First-principles data

SrAl₂Te₄ in I422, no. 97 | PBEsol | volume of the conventional unit cell (14 atoms) 448.2 Å³
zinc selenide (ZnSe) in I4/mmm, no. 139 | r2SCAN+rVV10 | volume of the conventional unit cell 179.4 Å³ | number of formula units Z 4
NbMo₂TcGa₃Al₁₇ in P312, no. 149 | r²SCAN | volume of the conventional unit cell 365.3 Å³ | number of atoms in the cell 24
MgGa₂SiN₄ in Pmn2₁, no. 31 | r²SCAN | volume of the conventional unit cell (Z = 2) 175.7 Å³ | volume per atom 10.98 Å³
RbInO₂ in R3̄m, no. 166 | r²SCAN | volume of the conventional unit cell (hexagonal axes) 186.1 Å³ | number of formula units Z 3 | volume per atom 15.51 Å³
Ba2NiCu in R3m | optPBE-vdW | volume of the conventional unit cell (hexagonal axes) 411.7 Å³ | number of formula units Z 3
cadmium germanium arsenide (CdGeAs₂) in Amm2, no. 38 | PBEsol | volume of the conventional unit cell (32 atoms) 818.9 Å³
Zr₃Zn₁₇ in Im3̄, no. 204 | r²SCAN | volume of the conventional unit cell (160 atoms) 2526 Å³
TiHfCN in P4/mmm, no. 123 | PET-MAD-S 1.6 (machine-learned potential) | volume of the conventional unit cell (4 atoms) 44.44 Å³
CaMg₁₄CoO₁₆ in Pmmm, no. 47 | r2SCAN+U | volume of the conventional unit cell 308.8 Å³ | number of atoms in the cell 32 | volume per atom 9.650 Å³
Co₁₀NiPtAl₄ in Imm2, no. 44 | SevenNet-l3i5 (machine-learned potential) | volume of the conventional unit cell 375.7 Å³ | number of formula units Z 2
LiInI₄O₁₂ in P1̄, no. 2 | HSE06+D3 | volume of the conventional unit cell 269.8 Å³ | number of atoms in the cell 18